Simulation summary

ordered Mg$_{0.75}$Hg$_{0.25}$O (Pmn2$_{1}$) was studied in the Bethe-Salpeter equation for an X-ray absorption spectrum (on r²SCAN's bands) (remark: at one of O's 3 sites), where its cross-section at the first peak of the O K edge by the Bethe-Salpeter equation equals 1.02 Mb.